First-principles data

We ran r2SCAN on CoB (Pnma) and found that its volume of the conventional unit cell (Z = 4) is 60.40 Å³.